With AM05, we obtain for TaCu2Al (P4/mmm) a volume of 13.6 Å³/atom.
With DFT (r2SCAN), we obtain for IrCo2Al4 (Cmmm) a volume of 13.5 Å³/atom.
With DFT (r2SCAN), we obtain for Al2CoMn (Fm-3m, #225) (spin-unpolarized) a volume of 11.7 Å³/atom.
With DFT (r2SCAN), we obtain for Pd4AuB (C2/c) a volume of 14.3 Å³/atom.